Simulation summary

HSE06 hybrid DFT run on Zr3NbGa2C2 (space group P3m1) finished: calculated band gap = 0.0 eV
r²SCAN+rVV10 with HSE06 band edges run on CsAg5Te3 (space group P4_2/mnm), I atom occupying a Te lattice site, 4f site at (0.4, 0.4, 0) finished: donor level (0/1+) above Ev = 0.51 eV, donor level (0/1+) below Ec = 0.01 eV
r2SCAN meta-GGA run on YbPdH3 (space group Pm-3m) finished: optical absorption per unit volume of a small spherical particle in water between 400 and 700 nm = 32 μm²/μm³, optical absorption per unit volume of a small spherical particle in water between 700 and 1350 nm = 16 μm²/μm³
AM05 run on NiCuAg3 (space group Cm), at a pressure of 4 GPa finished: electronic DOS in a window of about ±0.2 eV centered on the Fermi energy = 0.433 states/eV per atom